{"compound": "SrPt2InSb", "space_group": "P21/m", "method": "DFT-r2SCAN", "cell volume (10 atoms) [Å³]": 231.9}
{"compound": "Sn₄InCo₂Au", "space_group": "P3̄m1, #164", "method": "MACE-MPA-0 (machine-learned potential)", "unit-cell volume [Å³]": 167.1, "number of formula units Z": 1}